Simulation summary

TiP-type HfAs (space group P63/mmc) (+3% biaxial strain in the (0001) plane, other dimensions held) was studied in DFT (r2SCAN), where its avg. NN distance rNN equals 2.725 Å, its smallest first-neighbour distance of arsenic equals 2.694 Å and its largest As–ligand distance in the first coordination shell equals 2.815 Å.
Within DFT (r2SCAN), As24EuGe16P8Zn15 (space group P1) is found to have a volume of 22.2 A^3/atom.
LaRhSn5 (space group P4/mmm) was studied in DFT (r2SCAN), where its Sn 5s orbital occupancy per atom equals 1.5, its normalized first moment of the occupied Sn 5s projected density of states about EF equals -7.49 eV, its Sn 5p orbital occupancy per atom equals 2.4 and its normalized first moment of the occupied Sn 5p projected density of states about EF equals -3.37 eV.
Within DFT (r2SCAN), La2Pd3PtSn2 (space group P3m1) is found to have an imaginary part of the interband dielectric function at 0.5 eV of 50, an imaginary part of the interband dielectric function at 0.75 eV of 23, an imaginary part of the interband dielectric function at 1 eV of 15, an imaginary part of the interband dielectric function at 1.25 eV of 9.7, an imaginary part of the interband dielectric function at 1.5 eV of 7.7 and an imaginary part of the interband dielectric function at 2 eV of 7.6.
Within PET-OMAD-S (machine-learned potential), Al2Ru (space group I4/mmm) (uniaxial strain ∥ [001]: +0.75%) is found to have a volume of 13.7 A^3/atom.
Within PET-OMat-S (machine-learned potential), SnSiO4 (space group Cmmm) (+2% uniaxial strain along [001]) is found to have a directionally averaged lattice thermal conductivity κL at 300 K of 15.10 W m-1 K-1 and a directionally averaged lattice thermal conductivity at 300 K without isotope scattering of 15.54 W m-1 K-1.
Within r2SCAN with HSE06 band edges, the Mn_Sc defect in zircon-type O4PSc (in the growth limit that most favours this defect) is found to have an E_form at the VBM (q = -1) of 3.31 eV.
Within DFT (r2SCAN), Al2CF2 (space group P-3m1) is found to have a volume of 10.6 A^3/atom.
Within DFT (r2SCAN), GaNZr3 (space group Cmcm) is found to have a magnetic moment of 0.00 μB/atom.
C4H4CoN2O6V2 (space group C2/c) was studied in r2SCAN+rVV10, where its shortest C–H bond length equals 1.08 Å, its shortest C–N bond length equals 1.33 Å, its shortest V–O bond length equals 1.64 Å and its shortest Co–O bond length equals 1.94 Å.
Within r2SCAN+U, CoInO6Sr3 (space group R-3c) (T/K = 600) is found to have a κL along a in a single 100 nm grain of 2.3 W m-1 K-1, a grain-interior phonon thermal conductivity parallel to b at 100 nm grain size of 2.3 W m-1 K-1 and a single-grain lattice thermal conductivity κl (c axis, 100 nm grain) of 3.7 W m-1 K-1.
elpasolite Cs2F6GaK was studied in DFT-PBEsol, where its computed energy gap equals 6.30 eV.
Within DFT (r2SCAN), Sc2ZnO4 (space group R3m) is found to have a softest optical mode frequency at q = 0 (negative if unstable) of 96.61 cm⁻¹, a mean high-frequency relative permittivity of 4.146, a static refractive index n(0) averaged over directions of 2.036 and a Δn (ne − no) of -0.049.
Ge2SeS (space group P21/m) was studied in AMSET without the carriers' screening of phonons (r2SCAN's bands fitted to HSE06's, with spin-orbit coupling), where its hole mobility at 600 K (AMSET) equals 15 cm²/(V s), its maximum p-type power factor at 600 K from AMSET equals 20.9 μW/(cm K²), its thermoelectric power from AMSET for 10¹⁹ holes/cm³ at 600 K equals 455 uV/K, its maximum p-type thermoelectric figure of merit at 600 K (assumed κL) equals 0.76, its AMSET hole mobility along the second-best axis at 600 K equals 14 cm²/(V s) and its inverse hole lifetime due to polar phonons in the impurity-free crystal at 600 K equals 115.1 per ps.
Within r2SCAN+rVV10, AgClO4Pb4 (space group P4/n) is found to have an EFG tensor eigenvalue Vzz for Ag of -1.74 ×10²¹ V/m², a quadrupole asymmetry parameter for silver of 0.00, an EFG tensor eigenvalue Vzz for Pb of -41.1 ×10²¹ V/m², a quadrupole asymmetry parameter for lead of 0.57, an EFG tensor eigenvalue Vzz for O of -3.35 ×10²¹ V/m² and a quadrupole asymmetry parameter for oxygen of 0.16.
CN3Ru3Ti (space group P3m1) (fixed TiNb3CN3 cell) was studied in DFT (r2SCAN), where its avg. NN distance rNN equals 2.013 Å and its mean distance between the ruthenium site and the 6 closest atoms equals 2.254 Å.